Simulation summary

* ZrTiC [C2/m], (201) slab: r²SCAN work function φ 3.63 eV
* HfTaC2 [Fd-3m], (100) surface: r²SCAN work function φ 3.40 eV
* MnCr2O6 [P4_2/mnm], (101) slab: r²SCAN work function φ 6.73 eV
* L12 ScGa3 [Pm-3m], (110) slab, terminated by 2 Ga, with ScGa beneath: r²SCAN work function φ 4.21 eV
* ScTi3N4 [R-3m], (01-18) slab: r²SCAN work function φ 2.56 eV
* Cu3PTe4 [I-42m], (102) surface: r²SCAN+rVV10 work function φ 5.19 eV
* Nb2AlC MAX phase, (0001) slab, Al-terminated, with Nb beneath: r²SCAN work function φ 4.16 eV
* CoSe2 (cobalt diselenide), (001)-oriented slab, about 10 Å thick: r²SCAN work function φ 5.42 eV
* Mo2C (molybdenum hemicarbide), (11-20)-oriented slab, about 10 Å thick, with W for the outermost Mo: r²SCAN work function φ 4.29 eV
* Mg4Pd5Au [P4/mmm], (110) slab, 4.5 Å film: r²SCAN work function φ 4.20 eV
* Y2NiIr3 [R-3m], (11-23) slab, no spin: r²SCAN work function φ 3.84 eV
* Hf2Zr3N4 [P-3m1], (10-11) surface, 5.4 Å film: r²SCAN work function φ 3.34 eV